DFT results

With DFT (PBEsol), we obtain for CsTlIn<sub>2</sub>ICl<sub>3</sub> [Pm] (fixed RbTlIn<sub>2</sub>ICl<sub>3</sub> cell) an average nearest-neighbour interatomic distance of 2.964 Å and an average distance from the Cs site to its 6 nearest neighbors of 3.442 Å.
With the study of doping limits (r2SCAN+rVV10, against HSE06's band edges), we obtain for KNdTe2 [R-3m] an n-type Fermi-level limit below E<sub>C</sub> of -0.62 eV, a lowest Fermi level attainable by p-type doping, referenced to the VBM of -0.01 eV and a lower of the n-type and p-type doping limits of -0.62 eV.
With DFT (r2SCAN), we obtain for SrNi<sub>12</sub>B<sub>6</sub> [R-3m] a mean on-site force constant Φ<sub>ii</sub> of Sr of 90 N/m, a mean on-site force constant Φ<sub>ii</sub> of Ni of 196 N/m and a mean on-site force constant Φ<sub>ii</sub> of B of 166 N/m.
With DFT (r2SCAN), we obtain for K<sub>4</sub>CuGe<sub>2</sub>O<sub>7</sub> [P-1] a computed minimum direct band gap of 1.78 eV.
With DFT (r2SCAN), we obtain for MgRh4B4 [P42/nmc] an absorption cross section per particle volume (C<sub>abs</sub>/V) for a small sphere immersed in water, 400 to 700 nm of 13 μm²/μm³ and an absorption cross section per particle volume (C<sub>abs</sub>/V) for a small sphere immersed in water, 700 to 1350 nm of 5.5 μm²/μm³.
Calculations on the Ba<sub>3</sub>Sb<sub>2</sub>O (100) surface [Pbam] (Ba-terminated, with Sb beneath, from the bulk band edges) with r2SCAN+rVV10 yield a surface ionization potential of 2.51 eV.
With r2SCAN+U, we obtain for Na<sub>7</sub>Co<sub>2</sub>O<sub>6</sub> [C2/c] a spin moment per Co atom of 2.71 μ_B and a spin moment per O atom of 0.33 μ_B.
Calculations on ZnSnO<sub>2</sub> [Pmmn] with DFT (PBEsol) (remark: doubtful) yield a harmonic average of the effective mass of holes over crystal directions of 0.744 m_e.
With DFT (r2SCAN), we obtain for Gd<sub>4</sub>AsSe<sub>3</sub> [R-3m] a density ρ of 7.83 g cm⁻³, an E<sub>compound</sub> − E<sub>competing</sub> phases of 8 meV per atom, a cohesive energy of the solid of 5.31 eV atom⁻¹ and an electronic density of states at the Fermi level N(E<sub>F</sub>) of 0.51 per eV per atom.
Calculations on the TlSn<sub>2</sub>Sb (100) surface [Pmmn] with r2SCAN+rVV10 yield a surface formation energy of 0.51 J m-2.
Calculations on Ga<sub>2</sub>C [P6<sub>3</sub>/mmc] with HISS yield a lowest zone-center optical phonon frequency (negative if imaginary) of 75.53 cm-1.
With DFT (r2SCAN), we obtain for ErVB<sub>4</sub> [Pbam] (remark: metallic, and in good metals electrons carry most of the heat) a B/G of 1.05, a longitudinal elastic wave velocity (v<sub>l</sub>) of 8.23 km/s, a transverse sound velocity of 5.33 km/s, a Debye-averaged speed of sound of 5.85 km/s, a Debye temperature θ<sub>D</sub> of 814 K and a minimum lattice contribution to the thermal conductivity of 2.3 W m-1 K-1.